Computed values

[r²SCAN] Ti3B (#63): formation energy from the elements = -0.38 eV atom⁻¹